Computed values

compound	symmetry	case	theory	E$_{RPBE}$(compound) − E$_{RPBE}$(competing-phase mixture) [meV per atom]
Ta7Co6	R-3m	compare: mixture	RPBE against the same mixture relaxed again	-76